Within r2SCAN+D3(BJ), bromine substituting for oxygen in rhombohedral Sr4IrO6 in R-3c (1 in 24) is found to have a total magnetization of the cell of 3 μ_B and a maximum spin magnetic moment on a single atom of 0.522 μ_B.

Within PBEsol+SOC, a neutral vacant aluminum site (site 2 of 6) in monoclinic YInAl6N8 in Pm (32-atom cell) is found to have a total magnetization of the cell of 1.001 μ_B, a maximum spin magnetic moment on a single atom of 0.423 μ_B and a maximum absolute site-resolved orbital moment m_orb of 0.002 μ_B.

Strontium substituting for cesium (5-fold site) in triclinic Cs3MnO3 in P1 (1 in 12) was studied in DFT (r2SCAN), where its total magnetization of the cell equals 1 μ_B and its maximum spin magnetic moment on a single atom equals 3.231 μ_B.

Within DFT (PBEsol), Mn substituting for Cr (site 1 of 2) in CaCrF5 in C2/m (1 in 4) is found to have a total magnetization of the cell of 1 μ_B and a maximum spin magnetic moment on a single atom of 3.569 μ_B.

Radium substituting for rubidium (site 1 of 2) in hexagonal Rb2GeF6 (rubidium hexafluorogermanate) in P63mc (1 in 8) was studied in r2SCAN+D3(BJ), where its total magnetization of the cell equals 1 μ_B and its maximum spin magnetic moment on a single atom equals 0.280 μ_B.

Manganese substituting for copper in monoclinic CuCdAlTe3 in Cm (1 in 6) was studied in DFT (r2SCAN) (remark: doubtful: the moment doesn't fit the electron count, so bands are partly filled on this k-mesh), where its total magnetization of the cell equals 4.25 μ_B and its maximum spin magnetic moment on a single atom equals 4.444 μ_B.

Nb substituting for Mg in MgC2 in P42/mnm (1 in 16) was studied in mTASK, where its total magnetization of the cell equals 0.986 μ_B and its maximum spin magnetic moment on a single atom equals 0.712 μ_B.

Within SCAN+rVV10, a neutral vacant barium site (3-fold site) in rhombohedral Ba4N2HBr in R-3m (32-atom cell) is found to have a total magnetization of the cell of 1.999 μ_B and a maximum spin magnetic moment on a single atom of 0.450 μ_B.

A neutral vacant indium site (site 1 of 3) in orthorhombic ordered In0.5Al0.5P0.5Sb0.5 in Pmm2 (24-atom cell) was studied in r2SCAN+rVV10 (remark: doubtful), where its total magnetization of the cell equals 0.111 μ_B and its maximum spin magnetic moment on a single atom equals 0.016 μ_B.